Computed values

compound, space group, theory, result
Al5As3PSb, Imm2, PBE, unit-cell volume 483.8 Å³; number of formula units Z 2
F6OsSr, R-3, HISS, "unit-cell volume (hexagonal axes, 24 atoms) 318.7 Å³"
BaCu2, Cmmm, r2SCAN, unit-cell volume (Z = 2) 147.3 Å³
B4Ta2Ti, Immm, PET-OMAD-S (machine-learned potential), unit-cell volume 139.6 Å³; number of atoms in the cell 14
C2NbTaV2, P3m1, TPSS, unit-cell volume 74.90 Å³; number of atoms in the cell 6; volume per atom 12.48 Å³
VTcF6, R-3, r2SCANh, unit-cell volume (hexagonal axes) 323.0 Å³; number of formula units Z 3
FeGeTi, P-62m, r2SCAN, unit-cell volume (9 atoms) 126.7 Å³
CGe2, I-4m2, SOGGA11, unit-cell volume 179.0 Å³; number of formula units Z 4; volume per atom 14.92 Å³
Ag3Pt, Pm-3m, HSE12, unit-cell volume 67.38 Å³; number of formula units Z 1
CaO6PbSn2, P4/mmm, LDA, unit-cell volume (10 atoms) 127.5 Å³
wurtzite GaP, P63mc, PET-MAD-S 1.6 (machine-learned potential), unit-cell volume 80.95 Å³; number of atoms in the cell 4
La2ZrTaGe2, Immm, BEEF-vdW, unit-cell volume (12 atoms) 295.4 Å³